First-principles data

- Ni3Ag3Sn2 (Pmm2), neutral Ni vacancy (V_Ni) (site 1 of 2), 32-atom supercell, elemental reference states: LDA (remark: doubtful: it includes the strain energy of another functional's geometry) defect formation energy 0.43 eV